DFT results

compound	symmetry	system	method	median v_g (heat carriers, highest-κ direction) [km/s]	median relaxation time of heat-carrying phonons along the highest-κ direction [ps]
β-rhenium(IV) chloride	-	at T = 300 K	r²SCAN+rVV10	1.5	9.2
Cs2MgH4	I4/mmm	at T = 300 K	DFT-r2SCAN	1.5	26
Sn3S4	C2/m	at T = 300 K	r²SCAN+rVV10	1.8	3.0
CsGdMnSe3	Cmcm	at T = 300 K	r²SCAN+rVV10	1.2	8.8
BaP3	C2/m	at T = 600 K	DFT-r2SCAN	2.0	5.2
Nb2PdSe2S4	C2/m	at 600 K	r²SCAN+rVV10	2.6	8.6
Ba3Al2N4	Pnna	at T = 600 K	DFT-r2SCAN	2.9	0.58
CoSbS3	Pnma	at T = 600 K	DFT-r2SCAN	2.3	2.2